Calculated properties

When trigonal Ga2AlN2As (#156) is calculated with PET-OMat-S (machine-learned potential), the unit cell volume is 89.70 Å³ and the number of formula units Z is 1.
When MgIn2SeSTe2 (Cm) is calculated with r2SCAN, the unit cell volume (14 atoms) is 443.4 Å³.